DFT results

HgMn₄S₈ [P1̄] / r2SCAN+rVV10 / density of states at the Fermi energy including spin-orbit interaction: 0.07 per eV per atom
Zr5SnSi2 [I4/mcm] / r²SCAN / density of states at the Fermi energy including spin-orbit interaction: 0.80 per eV per atom
Ca₂Ir [C2/m] / r²SCAN / density of states at the Fermi energy including spin-orbit interaction: 0.28 per eV per atom / cohesive energy Ec including the spin-orbit interaction: 3.82 eV/atom
MgPt₃Sn₅ [C2/c] / r²SCAN / density of states at the Fermi energy including spin-orbit interaction: 0.30 per eV per atom
MnOAt2 [C2/m] / r2SCAN+U+rVV10 / density of states at the Fermi energy including spin-orbit interaction: 0.29 per eV per atom
Ca₄CuAuN₂ [Amm2] / r²SCAN / density of states at the Fermi energy including spin-orbit interaction: 0.08 per eV per atom
RuPtAs₆ [C2/m] / r²SCAN / density of states at the Fermi energy including spin-orbit interaction: 0.005 per eV per atom
Pd₅Au₂ [C2/c] / r²SCAN / density of states at the Fermi energy including spin-orbit interaction: 1.21 per eV per atom